At the DD-r2SCANH level, K2SeI4 (space group No. 139) (+1.12% shear strain between [001] and [110]) shows a calculated smallest direct gap of 3.217 eV.

At the r2SCAN+rVV10 with HSE06 band edges level, F_Te in AgIn3P2Te2 (space group No. 115) (in the growth that favours it most) (remark: further charges may be stable) shows a formation energy with Fermi level in mid gap of 1.01 eV.

At the r2SCAN level, Sr3BCNCl2 (space group No. 62) shows an electronic permittivity of 3.92, an ionic permittivity of 5.81, a refractive index of 1.98, a birefringence of 0.206, a reflectance below the gap of 0.108 and an electronic polarisability of 20.5 Å³ per formula unit.

At the r2SCAN level, Sr3Ge2B6O16 (space group No. 2) shows an isochoric specific heat at 298 K of 0.555 J/(g K).

At the r2SCAN with HSE06 band edges level, V_As in B2AsP (space group No. 115) (remark: further charges may be stable) shows a unpaired electrons (charge +1) of 0.00, a unpaired electrons (charge 0) of 1 and a unpaired electrons (charge -1) of 0.00.

At the r2SCAN+rVV10 with HSE06 band edges level, N_S in ordered W0.5Mo0.5SeS (space group No. 187) (in the growth that favours it most) shows a formation energy with Fermi level in mid gap of 1.17 eV.

At the r2SCAN level, AgZnAsO4 (space group No. 82) shows a static dielectric constant of 7.7.

At the r2SCAN with HSE06 band edges level, N_i in chalcopyrite Ga0.5Al0.5N (remark: further charges may be stable) shows a transition level below conduction band (+3/+2) of 4.22 eV, a transition level above valence band (+2/+1) of 0.64 eV, a transition level below conduction band (+2/+1) of 3.59 eV, a transition level above valence band (+1/0) of 2.15 eV and a transition level below conduction band (+1/0) of 2.08 eV.

At the r2SCAN level, BaMgZn (space group No. 12) (remark: metallic, and in good metals electrons carry most of the heat) shows a bulk over shear modulus of 2.51, a longitudinal sound speed of 3.05 km/s, a transverse sound speed of 1.55 km/s, a mean sound speed of 1.74 km/s, a Debye temperature of 163 K and a minimum lattice thermal conductivity of 0.34 W/(m K).

At the r2SCAN level, Th2Al2C3 (space group No. 58) (remark: metallic, and in good metals electrons carry most of the heat) shows a bulk over shear modulus of 1.34, a longitudinal sound speed of 5.98 km/s, a transverse sound speed of 3.66 km/s, a mean sound speed of 4.04 km/s, a Debye temperature of 480 K and a minimum lattice thermal conductivity of 1.2 W/(m K).

At the HSE06 level, InGaVF6 (space group No. 149) shows a calculated band gap of 3.19 eV.

At the r2SCAN with HSE06 band edges level, Ni_Sn in ordered MgSn0.5Si0.5P2 (space group No. 82) shows a unpaired electrons (charge +2) of 0.00, a unpaired electrons (charge +1) of 1, a unpaired electrons (charge 0) of 2, a unpaired electrons (charge -1) of 3 and a unpaired electrons (charge -2) of 2.

According to r2SCAN, HfZn (space group Pm-3m) has an interband ε2 (0.5 eV) of 39, an interband ε2 (0.75 eV) of 35, an interband ε2 (1 eV) of 29, an interband ε2 (1.25 eV) of 23, an interband ε2 (1.5 eV) of 28 and an interband ε2 (2 eV) of 27.

According to r2SCAN shifted to the HSE06 gap, NaTbP2S6 (space group No. 2) (remark: 4f levels left out) has an onset of direct absorption at 1 per μm of 3.76 eV, a calculated onset above band gap of 0.19 eV, an onset of direct absorption at 10 per μm of 4.20 eV, a direct absorption at 589 nm of 0.00 per μm and an efficiency of an ideal solar cell 0.5 μm thick by direct absorption of 0.5 %.

According to r2SCAN, YbClF (space group P4/nmm) (at 300 K) has a lattice thermal conductivity of 2.8 W/(m K), an isotopically pure lattice thermal conductivity of 2.8 W/(m K), a lattice thermal conductivity in 100 nm grains of 2.1 W/(m K), a lattice thermal diffusivity of 1.3 mm²/s, an isochoric heat capacity of 2.24 MJ/(m³ K) and a heat capacity weighted anharmonic linewidth percent of frequency of 3.4.

At the r2SCAN level, CuAu5 (space group No. 123) shows a shear modulus of 19.6 GPa, a Young's modulus of 56.4 GPa, a Poisson ratio of 0.44, a density of 17.5 g/cm³, a hydrostatic bulk modulus of 155 GPa and a universal anisotropy index of 2.2.

According to PBEsol+DMFT, Ti4ZrN4 (space group I4/m) has a largest lasting moment of a d shell in the paramagnet of 0.078 μB, a largest instantaneous moment of a d shell of 1.462 μB and a mass enhancement of the quasiparticles of 1.129.

At the r2SCAN+rVV10 level, a-Si0.67La0.2Zr0.13O1.051N0.566 (remark: a learned potential made the glass) shows a density of 3.98 g/cm³.

According to r2SCAN, pyrite-type IrO2 has a mean spins with what they induce (Ir) of 0.62 μB.

At the r2SCAN level, Li2CdThTe4 (space group No. 10) shows a mean distance from the Cd site to its 6 nearest neighbours of 3.085 Å.

According to HSE06, neutral V_Ga in Ga2AlSb3 (space group No. 8) (36-atom cell, from the pure elements) (remark: doubtful: it includes the strain energy of another functional's geometry) has a formation energy of 3.05 eV.

According to HSE06+D3(BJ), 2H-NbSe2 (space group No. 194) (+4.5% biaxial strain in the (0001) plane, other dimensions held) has a lowest optical phonon at the zone centre (negative if imaginary) of 17.73 cm⁻¹.

According to r2SCAN, Nb5Ge (space group No. 65) has an elastic constant (C44) of 70.3 GPa, an elastic constant (C55) of 88.4 GPa and an elastic constant (C66) of 20.9 GPa.

At the HSE06 with r2SCAN's spin-orbit shift level, a ZrSSe/WSi2N4 heterobilayer shows a calculated lower sheet's gap of 2.730 eV and a calculated upper sheet's gap of 1.376 eV.

At the r2SCAN level, Y2MgNi (space group No. 123) shows an absorption of a small sphere in water (400 to 700 nm) of 23 μm²/μm³ and an absorption of a small sphere in water (700 to 1350 nm) of 7.8 μm²/μm³.

According to PET-OMat-S (machine-learned potential), B3Al2As4Sb (space group No. 160) has a formation energy of 0.06 eV/atom.

At the LAK level, RbC8 (space group Fddd) shows a formation energy of -0.05 eV/atom. Experimentally, RbC8 (Fddd) has a formation enthalpy of -48.5 kJ/mol (from graphite and excess metal).

At the r2SCAN+rVV10 level, KMgSb (space group P4/nmm) shows a highest phonon frequency of 281 cm-1, a highest longitudinal phonon frequency at gamma of 274 cm-1, a mean phonon frequency of 139 cm-1, a Debye temperature of the mean phonon frequency of 266 K, a widest phonon gap of 38 cm-1 and a zero point energy of 25.8 meV/atom.

According to PET-OMat-S (machine-learned potential), Cr2CN (space group No. 51) has a volume of 8.3 Å³/atom.

At the r2SCAN with HSE06 band edges level, interstitial Ge in K2GeF6 (space group P-3m1) shows an emission width at 300 K (hole capture at charge 0) of 0.78 eV.

At the PBEsol level, Cd4SnS4Se (space group No. 160) shows a volume of 20.9 Å³/atom.

At the r2SCAN level, Lu2Mo2C3 (space group No. 12) shows a volume of 14.0 Å³/atom.